| formula | symmetry | system | theory | remark | result |
|---|---|---|---|---|---|
| CaAu₃Sn₂ | C2/m, monoclinic | - | r2SCAN | - | imaginary part of the interband dielectric function at 0.5 eV 63; imaginary part of the interband dielectric function at 0.75 eV 45; imaginary part of the interband dielectric function at 1 eV 39; imaginary part of the interband dielectric function at 1.25 eV 33; imaginary part of the interband dielectric function at 1.5 eV 30; imaginary part of the interband dielectric function at 2 eV 23 |
| CN | Pnnm, orthorhombic | under 8 GPa pressure | r2SCAN | doubtful: the k-points may have missed a band edge, or a crossing of bands | effective mass of electrons 0.93 m_0 |
| Hf2TaMoSi2 | Pmc21 | V substituting for Ta, 1 in 4 | HSE06 | - | DOS within ~0.4 eV of EF 0.216 states/eV per atom |
| Mn3CoP3 | Cmc21 | - | r2SCAN+rVV10 | the magnetic order is undecided | net spin moment 0.3 μ_B/atom |
| C₃H₆F₃O₃SSe₂ | P1̄, triclinic | - | r2SCAN+rVV10 | - | energy above the hull (EAH) 272 meV atom⁻¹; cohesive energy (E_coh) 3.91 eV per atom; density 2.54 g/cm^3 |
| Co₄Rh₅ | I4/mmm, tetragonal | - | r2SCAN | - | mean atoms-in-molecules (AIM) basin volume for Co 10.8 Å³; mean atoms-in-molecules (AIM) basin volume for Rh 14.5 Å³ |
| Ca₄SbBr₅ | Cmmm, orthorhombic | - | r2SCAN+rVV10 | - | formation enthalpy -2.0 eV per atom |
| Co₂GeAs | P2₁/c, monoclinic | - | r2SCAN | - | ρλ product along the least favorable axis 48.8 ×10⁻¹⁶ Ω m² |
| La2Co2PbGe3Si2 | Iba2 | - | SOGGA11 | - | DOS within ~0.4 eV of EF 0.396 states/eV per atom |
| YFe₂Br₈ | Cm, monoclinic | - | r2SCAN+U+rVV10 | - | energy above the hull (EAH) 88 meV atom⁻¹; density 3.99 g/cm^3 |
| Zr3IrPd2 | Cmmm | - | r2SCAN | - | reflectance at a wavelength of 450 nm 41 %; reflectance at a wavelength of 550 nm 49 %; reflectance at a wavelength of 633 nm 59 %; reflectance at a wavelength of 650 nm 61 % |
| VW6Mo | P4/mmm | - | r2SCAN | - | ρλ product along the least favorable axis 10.9 ×10⁻¹⁶ Ω m² |